rev-vdW-DF2 run on S₂Ti in P3̄m1, no. 164 finished: volume of the unit cell = 56.03 Å³, number of atoms in the cell = 3
HSE06 run on Sc2TeSe2 in Immm finished: volume of the unit cell = 270.1 Å³, number of formula units Z = 2, volume per atom = 27.01 Å³
r2SCAN run on CaSnC2O6 in R-3 finished: volume of the unit cell (hexagonal axes) = 396.1 Å³, number of atoms in the cell = 30
PBE run on GeO2 in Fm-3m finished: volume of the unit cell = 116.0 Å³, number of atoms in the cell = 12, volume per atom = 9.665 Å³
PET-OMat-S (machine-learned potential) run on LuNiPb in P6₃mc, no. 186 finished: volume of the unit cell = 125.4 Å³, number of atoms in the cell = 6
BEEF-vdW run on PbSe₂Sn in P6₃mc, no. 186 finished: volume of the unit cell = 292.2 Å³, number of atoms in the cell = 8
PET-MAD-S 1.6 (machine-learned potential) run on CHf₂N₃Nb₃Si in Imm2, no. 44 finished: volume of the unit cell (20 atoms) = 251.9 Å³
MS-B86bl run on C₂GaPTa₄ in P6̄m2, no. 187 finished: volume of the unit cell (8 atoms) = 110.5 Å³, volume per atom = 13.81 Å³
PBEsol run on NaH₃N₃C₃O₃Cl in R3m, no. 160 finished: volume of the unit cell (hexagonal axes) = 579.2 Å³, number of formula units Z = 3
HSE06 run on K2CdGeSe3S in Cm finished: volume of the unit cell = 442.4 Å³, number of atoms in the cell = 16
PET-OMat-S (machine-learned potential) run on Cu₂GeSSe₂ in Cmc2₁, no. 36 finished: volume of the unit cell (24 atoms) = 504.9 Å³
PET-OMAD-S (machine-learned potential) run on CHfN₂Zr₂ in P3m1, no. 156 finished: volume of the unit cell (6 atoms) = 71.74 Å³
WC run on AlF₆K₂ in P3̄m1, no. 164 finished: volume of the unit cell = 125.0 Å³, number of atoms in the cell = 9
PBE run on FeGeSi3 in Pnma finished: volume of the unit cell (20 atoms) = 306.4 Å³
r2SCAN run on Ga₄Mg₂Sn in I4/mmm, no. 139 finished: volume of the unit cell = 562.8 Å³, number of atoms in the cell = 28, volume per atom = 20.10 Å³
MACE-MPA-0 (machine-learned potential) run on Ag₂MnS₆Sb₂ in C2/m, no. 12 finished: volume of the unit cell = 479.8 Å³, number of atoms in the cell = 22, volume per atom = 21.81 Å³